Calculated properties

compound & space group & theory & unit cell volume (Z = 4) [Å³] & volume per atom [Å³] \\
\hline
lead tin titanium oxide (Pb₂SnTiO₆) & Fm3̄m & DFT (PBEsol) & 510.4 & 12.76 \\